DFT results

At the r²SCAN with HSE06's shift level, amorphous Te-Ge-Se (34 at.% Ge and 24 at.% Se, balance Te) (remark: a learned potential made the glass; this method failed a lab check: Tauc gap, between like materials) shows a calculated Tauc optical gap of 0.718 eV.
According to r²SCAN with HSE06's shift, amorphous Ge-Sb-Te-Se (27 at.% Sb, 24 at.% Te and 20 at.% Se, balance Ge) (remark: a learned potential made the glass; this method failed a lab check: Tauc gap, between like materials) has a calculated Tauc optical gap of 0.490 eV.
At the r²SCAN with HSE06's shift level, amorphous Ti-Te-O (cation ratio Ti:Te = 42:58) (remark: a learned potential made the glass) shows a calculated Tauc optical gap of 3.572 eV and a n(633 nm) of 2.255.
According to r²SCAN with HSE06's shift, amorphous Si60Mg40 oxide (remark: a learned potential made the glass) has a calculated Tauc optical gap of 6.086 eV and a n(633 nm) of 1.565.
At the r²SCAN with HSE06's shift level, amorphous tantalum zinc tungsten oxide (Ta₀.₇₃Zn₀.₁₈W₀.₀₉O₂.₂₇₅) (remark: a learned potential made the glass) shows a calculated Tauc optical gap of 4.551 eV and a n(633 nm) of 2.042.
At the r²SCAN with HSE06's shift level, amorphous Ta0.46Ti0.38Ge0.16Ox (remark: a learned potential made the glass) shows a calculated Tauc optical gap of 4.291 eV and a n(633 nm) of 2.140.
At the r²SCAN with HSE06's shift level, amorphous HZO (Hf:Zr = 88:12) (remark: a learned potential made the glass) shows a calculated Tauc optical gap of 5.306 eV and a n(633 nm) of 2.121.
According to r²SCAN with HSE06's shift, amorphous hafnium lanthanum aluminum tantalum oxide (Hf₀.₂₈La₀.₂₈Al₀.₂₄Ta₀.₂O₁.₈₄) (remark: a learned potential made the glass) has a calculated Tauc optical gap of 5.174 eV and a n(633 nm) of 1.997.
At the r²SCAN with HSE06's shift level, amorphous Si-Ca-B-O (cation ratio Si:Ca:B = 80:13:7) (remark: a learned potential made the glass) shows a calculated Tauc optical gap of 6.97 eV and a n(633 nm) of 1.500.
According to r²SCAN with HSE06's shift, amorphous Ge31S38Te31 (remark: a learned potential made the glass; this method failed a lab check: Tauc gap, between like materials) has a calculated Tauc optical gap of 0.968 eV.
At the r²SCAN with HSE06's shift level, amorphous SiAlON (33.1 at.% Si, 6.8 at.% Al, 27.7 at.% O and 32.5 at.% N) (remark: a learned potential made the glass) shows a calculated Tauc optical gap of 5.02 eV and a n(633 nm) of 1.822.
At the r²SCAN with HSE06's shift level, amorphous aluminum zinc silicon oxide (Al₀.₅₅Zn₀.₃₅Si₀.₁O₁.₃₇₅) (remark: a learned potential made the glass) shows a calculated Tauc optical gap of 4.083 eV and a n(633 nm) of 1.728.
According to r²SCAN with HSE06's shift, amorphous Si0.38Al0.05Te0.57O1.98 (remark: a learned potential made the glass) has a calculated Tauc optical gap of 3.796 eV and a n(633 nm) of 1.902.
According to r²SCAN with HSE06's shift, amorphous La-Ti-O (cation ratio La:Ti = 81:19) (remark: a learned potential made the glass) has a calculated Tauc optical gap of 4.681 eV and a n(633 nm) of 2.095.
According to r²SCAN with HSE06's shift, amorphous tantalum lanthanum titanium oxide (Ta₀.₆La₀.₂₇Ti₀.₁₃O₂.₁₆₅) (remark: a learned potential made the glass) has a calculated Tauc optical gap of 4.64 eV and a n(633 nm) of 2.107.
According to r²SCAN with HSE06's shift, amorphous Te-S-Ge-Se (25 at.% S, 21 at.% Ge and 8 at.% Se, balance Te) (remark: a learned potential made the glass; this method failed a lab check: Tauc gap, between like materials) has a calculated Tauc optical gap of 0.922 eV.
At the r²SCAN with HSE06's shift level, amorphous silicon strontium oxide (Si₀.₆₁Sr₀.₃₉O₁.₆₁) (remark: a learned potential made the glass) shows a calculated Tauc optical gap of 6.138 eV and a n(633 nm) of 1.612.
At the r²SCAN with HSE06's shift level, amorphous Hf46Zr36Al18 oxynitride with 13% N (remark: a learned potential made the glass) shows a calculated Tauc optical gap of 4.159 eV and a n(633 nm) of 2.165.
According to r²SCAN with HSE06's shift, amorphous Hf47La32Zr21 oxide (remark: a learned potential made the glass) has a calculated Tauc optical gap of 5.359 eV and a n(633 nm) of 2.087.
According to r²SCAN with HSE06's shift, amorphous SiSrCaON (22 at.% Si, 17.6 at.% Sr, 4.4 at.% Ca, 36.4 at.% O and 19.6 at.% N) (remark: a learned potential made the glass) has a calculated Tauc optical gap of 4.632 eV and a n(633 nm) of 1.811.
According to r²SCAN with HSE06's shift, amorphous bismuth lead oxide (Bi₀.₅₁Pb₀.₄₉O₁.₂₅₅) (remark: a learned potential made the glass) has a calculated Tauc optical gap of 2.78 eV and a n(633 nm) of 2.363.